Calculated properties

orthorhombic TiBaS3 in Cmmm by r²SCAN -> unit-cell volume (20 atoms) 454.2 Å³